Computed values

cubic barium yttrium oxide (BaY$_2$O$_4$) in Fd-3m was studied in r2SCAN, where its total magnetic moment equals 0.00 μB/formula unit.

Within r²SCAN+rVV10, tetragonal Ag$_3$Co$_3$Sb$_4$ in P4/mmm (remark: the magnetic order is undecided) is found to have a magnetic moment per formula unit of 0.00 μB.

Y6Al2Sb in Immm was studied in r2SCAN, where its total magnetic moment equals 0.00 μB/formula unit.

Within r2SCAN, triclinic W$_3$Bi$_{17}$O$_{34}$ in P1 (remark: the magnetic order is undecided) is found to have a net magnetic moment of 1.00 μB per formula unit.

trigonal HgSi$_{18}$C$_{18}$ in P-3m1 was studied in r2SCAN, where its total magnetic moment equals 0.00 μB/formula unit.

tetragonal Ni$_2$KTe$_2$ in I4/mmm was studied in r²SCAN+rVV10 (remark: the magnetic order is undecided), where its net moment per formula unit equals 0.00 μB.

trigonal RuNiF$_6$ in P312 was studied in PBEsol (remark: another spin order may be lower), where its net moment equals 4.0 μB/formula unit.

Within r²SCAN+rVV10, tetragonal PdK$_2$Br$_4$Cl$_2$ in I4/mmm is found to have a magnetic moment of 0.00 μB/formula unit.

Within MS0, monoclinic Cr$_2$FeTe$_4$ in C2/m is found to have a total spin moment per formula unit of 8.27 μB.

tetragonal Pd$_2$Zr in I4/mmm was studied in r2SCAN, where its total magnetic moment equals 0.00 μB/formula unit.

Within r2SCAN, hexagonal Co$_4$YB in P6/mmm is found to have a total spin moment per formula unit of 4.51 μB.

Within r2SCAN, cubic InMn$_7$O$_{12}$ in Im-3 is found to have a magnetic moment per formula unit of 27.18 μB.

Within r2SCAN, trigonal HfLiCsF$_6$ in P312 is found to have a net moment m per formula unit of 0.00 Bohr magnetons.

Within PBE, tetragonal Tc$_2$SrP$_2$ in I4/mmm is found to have a magnetic moment of 0.00 μB per formula unit.

Ir5Si3 in Pbam was studied in MS2, where its magnetic moment equals 0.00 μB/formula unit.

hexagonal Sn$_3$Y$_5$ in P6$_3$/mcm was studied in r²SCANh, where its net magnetic moment equals 0.00 μB per formula unit.